| compound | case | theory | remark | result |
|---|---|---|---|---|
| diamond-cubic carbon | B diffusing interstitially, q = +1 | RPA+ on HSE06's orbitals | In earlier runs, with the minimum in another orientation, r2SCAN's value in the smaller cell differed from the larger cell's by 0.24 eV | migration barrier (in all three dimensions) 0.59 eV |
| polar orthorhombic hafnium oxide | W diffusing interstitially, q = +2 | HSE06 | - | migration barrier (along [1 0 0]) 3.00 eV |